[DFT-PBEsol] 1T-LiTiS2 (P-3m1), +1.6% biaxial strain in the (11-20) plane: electron-phonon coupling constant λ = 0.734, electrons' mean free path at 300 K = 1.836 nm